Computed values

* orthorhombic Ba$_3$S (space group Cmme): MACE-MPA-0 (machine-learned potential) volume of the unit cell (16 atoms) 710.6 Å³